DFT results

half-Heusler LaPdBi
functional: MS2
formation energy: -1.01 eV/atom

orthorhombic MoIr (Amm2, orthorhombic)
functional: PET-OMat-S (machine-learned potential)
formation energy: -0.20 eV/atom

Ca3HfPd4 (P4/mmm)
functional: DFT-r2SCAN
formation energy: -0.68 eV/atom

orthorhombic La5Zn2O2 (Ima2, orthorhombic)
functional: r²SCAN+rVV10
formation energy: -1.47 eV/atom

MgPtCuZn (I-4m2)
functional: DFT-r2SCAN
formation energy: -0.46 eV/atom

Sc3Cu4Ge4 (Immm)
functional: DFT-r2SCAN
formation energy: -0.61 eV/atom

trigonal CsNiGaF6 (P312, trigonal)
functional: r²SCAN+U
formation energy: -2.79 eV/atom

SiS2, sheet
functional: MS1
remark: doubtful: it includes the strain energy of another functional's geometry
formation energy: -0.57 eV/atom

hexagonal InHF2 (P6_3/mmc, hexagonal)
functional: DFT-HSE06
formation energy: -1.65 eV/atom

orthorhombic CaNiAl4 (Pmma, orthorhombic)
functional: DFT-r2SCAN
formation energy: -0.45 eV/atom

B32 LiIn
functional: r²SCAN0
formation energy: -0.42 eV/atom

monoclinic Sr7Ni (C2/c, monoclinic)
functional: DFT-r2SCAN
formation energy: 0.00 eV/atom